Simulation summary

| Formula | Space group | Method | Result |
|---|---|---|---|
| BaCdSiTe4 | I-4 | r²SCAN+rVV10 | unit-cell volume 497.3 Å³; number of formula units Z 2; volume per atom 35.52 Å³ |
| Pd$_{7}$CuAs$_{2}$ | I4/mmm, tetragonal | r²SCAN | unit-cell volume 313.8 Å³; number of atoms in the cell 20 |
| TiFePt2 | I4/mmm | r²SCAN | unit-cell volume (Z = 2) 115.5 Å³ |
| NaVCl$_{6}$ | R$\bar{3}$, rhombohedral | BEEF-vdW | unit-cell volume (hexagonal axes) 686.1 Å³; number of formula units Z 3 |
| W5Pt | Cmmm | PBEsol | unit-cell volume 187.3 Å³; number of atoms in the cell 12 |
| CSi$_{9}$ | I$\bar{4}$, tetragonal | r²SCAN | unit-cell volume 353.0 Å³; number of atoms in the cell 20 |
| HfTiCu$_{3}$ | P4/nmm, tetragonal | PBEsol | unit-cell volume (10 atoms) 143.0 Å³; volume per atom 14.30 Å³ |
| InAl$_{3}$P$_{3}$As | P3m1, trigonal | SCAN+rVV10 | unit-cell volume 176.8 Å³; number of atoms in the cell 8 |